| formula | space group | functional | result | measured |
|---|---|---|---|---|
| Nd6N3S4Br | Pnma | r2SCAN shifted to the HSE06 gap | index of refraction along a at a wavelength of 589 nm 2.64; refractive index along the b axis at 589 nm 2.62; refractive index along the c axis at 589 nm 2.69 | - |
| CaNiOTe | P2₁/m | r2SCAN shifted to the HSE06 gap | refractive index along the b axis at 589 nm 3.73; n(589 nm) at 26° from the a axis 4.61; refractive index n for 589 nm light polarised at 26° to the c axis 3.69 | - |
| SrTh(BO₃)₂ | R-3 | r2SCAN shifted to the HSE06 gap | refractive index perpendicular to the c axis at 589 nm 1.76; refractive index along the c axis at 589 nm 1.70 | - |
| Mg₂Ga₂Se₂S₃ | P-3m1 | r2SCAN+rVV10 shifted to the HSE06 gap | refractive index perpendicular to the c axis at 589 nm 2.50; refractive index along the c axis at 589 nm 2.54 | - |
| Ca₂NiMnCm₂O₈ | Cm | r2SCAN+U shifted to the HSE06 gap | n(589 nm) at 4° from the a axis 2.32; refractive index along the b axis at 589 nm 2.41; principal refractive index at 589 nm (axis nearly normal to the ab plane) 2.43 | - |
| CaTi₃(BO₃)₄ | C2 | r2SCAN+U shifted to the HSE06 gap | refractive index n for 589 nm light polarised at 45° to the c axis 1.72; refractive index along the b axis at 589 nm 1.87; n(589 nm) at 22° from the a axis 1.91 | - |
| KLi2AsO4 | I-42m | r2SCAN shifted to the HSE06 gap | refractive index perpendicular to the c axis at 589 nm 1.65; refractive index along the c axis at 589 nm 1.66 | - |
| C₂₀H₃₀N₂O₆P₂ | P-1 | r2SCAN+rVV10 shifted to the HSE06 gap | principal refractive index at 589 nm (38° from b) 1.54; n(589 nm) at 23° from the a axis 1.74; refractive index n for 589 nm light polarised at 52° to the c axis 1.82 | - |
| BaZn(CO₃)F₂ | P6₃/m | r2SCAN shifted to the HSE06 gap | refractive index perpendicular to the c axis at 589 nm 1.69; refractive index along the c axis at 589 nm 1.59 | - |
| C₁₆H₂₀CoMo₆N₆O₂₂ | P-1 | r2SCAN+rVV10 shifted to the HSE06 gap | n(589 nm) at 34° from the a axis 1.86; principal refractive index at 589 nm (37° from b) 2.08; refractive index n for 589 nm light polarised at 12° to the c axis 2.18 | - |
| Tl₂Tb₂HfS₆ | C2/m | r2SCAN+rVV10 shifted to the HSE06 gap | refractive index nearly perpendicular to (100) at a wavelength of 589 nm 2.68; refractive index along the b axis at 589 nm 2.74; refractive index n for 589 nm light polarised at 3° to the c axis 2.77 | - |
| Rb₃NdTm₂Te₆ | C2/m | r2SCAN+rVV10 shifted to the HSE06 gap | index of refraction at 589 nm for light polarized perpendicular to the ab-plane 2.56; refractive index along the b axis at 589 nm 2.84; index of refraction along a at a wavelength of 589 nm 2.84 | - |
| Ra₂NiN₂ | I4/mmm | r2SCAN shifted to the HSE06 gap | refractive index perpendicular to the c axis at 589 nm 3.33; refractive index along the c axis at 589 nm 3.32 | - |
| Cs3LaTb2Te6 | C2/m | r2SCAN+rVV10 shifted to the HSE06 gap | index of refraction at 589 nm for light polarized perpendicular to the ab-plane 2.60; refractive index along the b axis at 589 nm 2.81; index of refraction along a at a wavelength of 589 nm 2.81 | - |
| Ag₅PSe₄Cl₂ | Amm2 | r2SCAN shifted to the HSE06 gap | index of refraction along a at a wavelength of 589 nm 2.75; refractive index along the b axis at 589 nm 2.91; refractive index along the c axis at 589 nm 2.73 | - |
| C₁₁H₁₃N₅ | C2/c | r2SCAN+rVV10 shifted to the HSE06 gap | n(589 nm) at 41° from the a axis 1.61; refractive index along the b axis at 589 nm 1.94; refractive index n for 589 nm light polarised at 32° to the c axis 2.13 | - |
| Rb2SrCd2Te4 | C2/m | r2SCAN+rVV10 shifted to the HSE06 gap | refractive index n for 589 nm light polarised at 22° to the c axis 2.58; refractive index along the b axis at 589 nm 2.61; n(589 nm) at 42° from the a axis 2.62 | - |
| barysilite (Pb₈MnSi₆O₂₁) | - | r2SCAN+U shifted to the HSE06 gap | refractive index perpendicular to the c axis at 589 nm 2.04; refractive index along the c axis at 589 nm 2.02 | - |
| ordered Hf₀.₅Ti₀.₅O₂ | I4₁md | r2SCAN shifted to the HSE06 gap | refractive index perpendicular to the c axis at 589 nm 2.25; refractive index along the c axis at 589 nm 2.39 | Hf0.5Ti0.5O2 (orthorhombic, Pbcn): refractive index 2.08 (film, at 550 nm, as deposited, XPS Hf:Ti 0.48:0.52), refractive index 2.2 (film, at 550 nm, annealed, XPS Hf:Ti 0.38:0.62) |
| KRuHCl₆ | P-1 | r2SCAN+rVV10 shifted to the HSE06 gap | refractive index along the b axis at 589 nm 0.83; n(589 nm) at 7° from the a axis 2.22; principal refractive index at 589 nm (axis nearly normal to the ab plane) 2.44 | - |
| delafossite AgRhO₂ | - | r2SCAN shifted to the HSE06 gap | refractive index perpendicular to the c axis at 589 nm 3.12; refractive index along the c axis at 589 nm 3.29 | - |
| PdSeS | P2₁2₁2₁ | r2SCAN+rVV10 shifted to the HSE06 gap | index of refraction along a at a wavelength of 589 nm 5.12; refractive index along the b axis at 589 nm 4.79; refractive index along the c axis at 589 nm 3.50 | - |
| ZnTlSb | Pnma | r2SCAN+rVV10 shifted to the HSE06 gap | index of refraction along a at a wavelength of 589 nm 6.03; refractive index along the b axis at 589 nm 5.58; refractive index along the c axis at 589 nm 6.37 | - |
| RaIr₂O₆ | P-31m | r2SCAN shifted to the HSE06 gap | refractive index perpendicular to the c axis at 589 nm 5.39; refractive index along the c axis at 589 nm 2.33 | - |
| AgWSbO₆ | P-31c | r2SCAN shifted to the HSE06 gap | refractive index perpendicular to the c axis at 589 nm 2.44; refractive index along the c axis at 589 nm 2.24 | - |
| NaTcF5 | C2/c | r2SCAN shifted to the HSE06 gap | refractive index n for 589 nm light polarised at 3° to the c axis 1.51; refractive index along the b axis at 589 nm 1.55; refractive index nearly perpendicular to (100) at a wavelength of 589 nm 1.56 | - |
| CaTiTa(PO4)3 | R3c | r2SCAN+U shifted to the HSE06 gap | refractive index perpendicular to the c axis at 589 nm 1.86; refractive index along the c axis at 589 nm 1.89 | - |
| Na₄Ca₂SnP₄ | Cc | r2SCAN+rVV10 shifted to the HSE06 gap | n(589 nm) at 3° from the a axis 2.84; refractive index along the b axis at 589 nm 2.91; principal refractive index at 589 nm (axis nearly normal to the ab plane) 2.92 | - |
| PtIrO₄ | I4₁md | r2SCAN shifted to the HSE06 gap | refractive index perpendicular to the c axis at 589 nm 1.94; refractive index along the c axis at 589 nm 2.26 | - |
| K3La2NdTe6 | C2/m | r2SCAN+rVV10 shifted to the HSE06 gap | index of refraction at 589 nm for light polarized perpendicular to the ab-plane 2.57; refractive index along the b axis at 589 nm 2.85; index of refraction along a at a wavelength of 589 nm 2.86 | - |
| TlIBr | I4/mmm | r2SCAN+rVV10 shifted to the HSE06 gap | refractive index perpendicular to the c axis at 589 nm 2.15; refractive index along the c axis at 589 nm 3.48 | - |
| Ra₃OsO₇ | P4/mbm | r2SCAN shifted to the HSE06 gap | refractive index perpendicular to the c axis at 589 nm 2.61; refractive index along the c axis at 589 nm 2.71 | - |